DFT results

Calculations on monoclinic hafnium indium gallium nitride (Hf3InGaN2) (P2/m, No. 10) with r2SCAN meta-GGA yield a ΔHf of -1.14 eV/atom.
With r2SCAN meta-GGA, we obtain for tetragonal intermetallic Hf4In5Al (P4/m, No. 83) a ΔHf of -0.27 eV/atom.
With r²SCAN+U, we obtain for Fe3MoO6 (R3) a ΔHf of -1.74 eV/atom.
With r2SCAN meta-GGA, we obtain for La2Ir2Ge2C (C2/m) a ΔHf of -0.80 eV/atom.
Calculations on cubic rubidium magnesium mercury fluoride (Rb2MgHgF6) (Fm-3m, No. 225) with vdW-DF-cx yield a ΔHf of -2.88 eV/atom.
Calculations on orthorhombic zirconium molybdenum germanide (ZrMoGe) (Pnma, No. 62) (spin-unpolarized) with r2SCAN meta-GGA yield a ΔHf of -0.65 eV/atom.
Calculations on orthorhombic HfO8SiSn2 (Immm, No. 71) with MACE-MPA-0+D3(BJ) (machine-learned potential) yield a ΔHf of -2.52 eV/atom.
With r2SCAN meta-GGA, we obtain for cubic Al2NOY6 (Fm-3m, No. 225) a ΔHf of -1.28 eV/atom.
Calculations on tetragonal intermetallic MgPd2Al (P4/mmm, No. 123) with r2SCAN meta-GGA yield a ΔHf of -0.83 eV/atom.
With PET-MAD-S 1.6 (machine-learned potential), we obtain for KTaN2 (I-42d) a ΔHf of -1.15 eV/atom.
With r2SCAN meta-GGA, we obtain for hexagonal hafnium telluride (Hf2Te) (P63/mmc, No. 194) a ΔHf of -0.50 eV/atom.
Calculations on PdAgAuIn (I-4m2) with r2SCAN meta-GGA yield a ΔHf of -0.29 eV/atom.